Simulation summary

[HSE06+BSE] Cd2YSbO6 (R3, No. 146), +1.5% shear strain between [0001] and [11-20]: refractive index at λ = 589 nm from the Bethe–Salpeter equation = 2.083